Crystal, Symmetry, System, Functional, Ionisation energy of the defect's deepest level with respect to the closer band edge [eV], Position of the defect's donor level below E_CBM [eV], Acceptor level above the VBM [eV], "E_f(H_i⁺, EF = E_VBM) [eV]"
SiTeS, P21/c, interstitial H, "r2SCAN+rVV10, against HSE06's band edges", 1.33, 1.33, 1.35, 0.50